First-principles data

- tetragonal TiNi₂Ge₂ [I4/mmm, No. 139]: r²SCAN unit-cell volume 138.8 Å³, number of atoms in the cell 10, volume per atom 13.88 Å³
- triclinic Ti₂Co₃NiSiGe₃ [P1, No. 1]: MACE-MPA-0 (machine-learned potential) unit-cell volume (Z = 1) 138.4 Å³